Simulation summary

Formula; Symmetry; Method; Remark; Result
Sc2YAlO6; P-6m2; PBEsol; -; "unit cell volume 121.5 Å³; number of atoms in the cell 10; volume per atom 12.15 Å³"
MoV3S8; C2/m; r2SCAN; -; "unit cell volume (Z = 2) 399.8 Å³; volume per atom 16.66 Å³"
CTe2; Pa-3; r²SCAN+D3(BJ); -; unit cell volume (12 atoms) 432.8 Å³
Ta2Nb7; C2/m; HSE12s; -; "unit cell volume 322.2 Å³; number of formula units Z 2"
Cs2Hg2Te2S; C2/m; r²SCAN+rVV10; -; "unit cell volume (14 atoms) 519.4 Å³; volume per atom 37.10 Å³"
Pb3C; Cmme; r2SCAN; -; unit cell volume (16 atoms) 419.9 Å³
WC-type niobium mononitride; -; rMS-RPBEl; -; "unit cell volume (Z = 1) 21.71 Å³; volume per atom 10.86 Å³"
VNi6Si; P4/mmm; PET-OMat-S (machine-learned potential); -; "unit cell volume 87.54 Å³; number of atoms in the cell 8"
In2SeS; Cm; r²SCAN+rVV10; -; "unit cell volume 447.6 Å³; number of atoms in the cell 16; volume per atom 27.97 Å³"
Si2CGe; P-4m2; r2SCAN; -; unit cell volume (Z = 1) 60.56 Å³
InAu2Sb; P-6m2; PBE; -; "unit cell volume 94.66 Å³; number of atoms in the cell 4; volume per atom 23.67 Å³"
MgCdSe2; I-42d; rev-vdW-DF2; -; unit cell volume (16 atoms) 444.2 Å³
Rb2NaBiF6; P4/mmm; PET-MAD-S 1.6 (machine-learned potential); -; "unit cell volume 188.5 Å³; number of atoms in the cell 10; volume per atom 18.85 Å³"
Zr3GaC; Cmcm; r2SCAN; -; "unit cell volume 356.8 Å³; number of atoms in the cell 20"
AuMn2Zn; I-4m2; r²SCAN+rVV10; not the ground state; unit cell volume (8 atoms) 121.2 Å³
BaAuAs; P-6m2; optB88-vdW; -; "unit cell volume 84.75 Å³; number of atoms in the cell 3"
InAlPAs; R3m; PBEsol; -; "unit cell volume (hexagonal axes) 288.5 Å³; number of formula units Z 3"
Heusler TiAlRu2; Fm-3m; PBEsol; -; "unit cell volume 218.6 Å³; number of formula units Z 4"
Fe2PtNi9; P-3m1; PET-OMat-S (machine-learned potential); -; "unit cell volume 137.0 Å³; number of formula units Z 1; volume per atom 11.41 Å³"
K3Mn2Cl2F5; I4/mmm; r²SCAN+U; -; "unit cell volume 433.0 Å³; number of formula units Z 2"
LiZnGaAs2; P-4m2; r²SCAN+rVV10; -; "unit cell volume 96.15 Å³; number of formula units Z 1"
LuInCl6; C2/c; PET-MAD-S 1.6+D3(BJ) (machine-learned potential); -; "unit cell volume 876.7 Å³; number of atoms in the cell 32; volume per atom 27.40 Å³"
Pt2Mo-type VNi2; -; PET-OMAD-S (machine-learned potential); -; unit cell volume (6 atoms) 65.87 Å³
Ga5AlAs4Sb2; Pmm2; PBEsol; -; "unit cell volume 294.8 Å³; number of formula units Z 1; volume per atom 24.57 Å³"
bixbyite indium(III) oxide; -; r2SCAN; -; unit cell volume (Z = 16) 1050 Å³
AgTaNb2W4; C2/m; BEEF-vdW; -; "unit cell volume (Z = 2) 272.8 Å³; volume per atom 17.05 Å³"
Ta3Ge2C2; P63/mmc; r2SCAN; -; unit cell volume (Z = 2) 197.5 Å³
Mn2Fe21B6; Fm-3m; r2SCAN; -; "unit cell volume 1217 Å³; number of atoms in the cell 116"
OsMo7S16; Amm2; r²SCAN+rVV10; -; "unit cell volume 869.8 Å³; number of formula units Z 2"
Ta4V4AlSn3; P2/m; MACE-MPA-0 (machine-learned potential); -; "unit cell volume 211.4 Å³; number of formula units Z 1; volume per atom 17.62 Å³"
manganese difluoride; Pa-3; r²SCAN+U; -; unit cell volume (Z = 4) 144.2 Å³
Rb2TaMnF6; Fm-3m; SCAN+rVV10; -; unit cell volume (40 atoms) 620.4 Å³